DFT results

With r2SCAN meta-GGA, we obtain for rhombohedral BaCu4P10 (#160) a bulk modulus B of 83 GPa.
Calculations on Ti3NiC (Cmcm) with r2SCAN meta-GGA yield a bulk modulus B of 175 GPa.
Calculations on orthorhombic La2IrCuGe4 (#38) with r2SCAN meta-GGA yield a bulk modulus B of 99 GPa.
With r2SCAN meta-GGA, we obtain for tetragonal SrAgAu2In (#119) a bulk modulus B of 70 GPa.
Calculations on triclinic FeIn2TeSe3 (#1) with r2SCAN+rVV10 yield a bulk modulus B of 33 GPa.
Calculations on triclinic Cs2PSe5 (#2) with r2SCAN+rVV10 yield a bulk modulus B of 14 GPa.
With r2SCAN meta-GGA, we obtain for tetragonal BaMg2Ge2 (#139) a bulk modulus B of 48 GPa.
Calculations on Hf2MoPt (P4/mmm) with DFT (PBEsol) yield a bulk modulus B of 189 GPa.
With r2SCAN meta-GGA, we obtain for tetragonal MoCoGa (#107) a bulk modulus B of 191 GPa.
With r2SCAN meta-GGA, we obtain for Ba3Lu2O5Se (P4/mmm) a bulk modulus B of 79 GPa.
Calculations on MgH2 (Fm-3m) with r2SCAN meta-GGA yield a bulk modulus B of 64 GPa. Experimentally, MgH2 (TiO2 type, P42/mnm) has a bulk modulus of 45 GPa.
Calculations on Zr5TiN6 (P63/mcm) with r2SCAN meta-GGA yield a bulk modulus B of 262 GPa.
With MACE-MPA-0 (machine-learned potential), we obtain for monoclinic Al3Bi2SbO6 (#12) a bulk modulus B of 158 GPa.
Calculations on Hf3Mn2Ni (P4/mmm) with r2SCAN meta-GGA yield a bulk modulus B of 168 GPa.
Calculations on BaIrO4 (Pm) with r2SCAN meta-GGA yield a bulk modulus B of 80 GPa.
With MACE-MPA-0 (machine-learned potential), we obtain for monoclinic Be2Si2P3Sb (#5) a bulk modulus B of 82 GPa.
With DFT (PBEsol), we obtain for tetragonal V7Rh (#139) a bulk modulus B of 218 GPa.
With r2SCAN meta-GGA, we obtain for orthorhombic TiTa4Nb3 (#47) a bulk modulus B of 176 GPa.
Calculations on tetragonal Sn5Sb4Se (#139) with r2SCAN+rVV10 yield a bulk modulus B of 60 GPa.
Calculations on monoclinic Ba6BiTe2I3 (#12) with r2SCAN+rVV10 yield a bulk modulus B of 28 GPa.
Calculations on rhombohedral Hf2InC (#166) with r2SCAN meta-GGA yield a bulk modulus B of 137 GPa.
With DFT (PBEsol), we obtain for hexagonal MgTi4InN2 (#187) a bulk modulus B of 127 GPa.
Calculations on triclinic Zn3In3Al4SnSbN12 (#1) with r2SCAN meta-GGA yield a bulk modulus B of 166 GPa.
Calculations on trigonal Mn2Rh3Ge (#164) with SevenNet-0 (machine-learned potential) yield a bulk modulus B of 173 GPa.
Calculations on tetragonal Mn2RuIr9 (#123) with r2SCAN meta-GGA yield a bulk modulus B of 311 GPa.
With GFN1-xTB (tight binding), we obtain for tetragonal Ga3PAs2 (#119) (lattice fixed to that of In3PAs2) a bulk modulus B of 27 GPa.
Calculations on tetragonal VCuSn2 (#123) with N12 (remark: not the ground state; doubtful) yield a bulk modulus B of 107 GPa.
With r2SCAN meta-GGA, we obtain for PdCrO2 (R-3m) a bulk modulus B of 190 GPa.
With r2SCAN meta-GGA, we obtain for tetragonal Mg4SnGe (#123) a bulk modulus B of 50 GPa.
Calculations on Sr2Pd6Ge (C2/m) with r2SCAN meta-GGA yield a bulk modulus B of 101 GPa.
Calculations on CaCu4P2 (P42/mnm) with r2SCAN meta-GGA yield a bulk modulus B of 115 GPa.
With r2SCAN+rVV10, we obtain for hexagonal NaAlPH (#186) a bulk modulus B of 45 GPa.